Task: estimate the hybrid DFT (HSE06) result for monoclinic WO2F (space group No. 7).
Answer: computed least direct gap 0.31 eV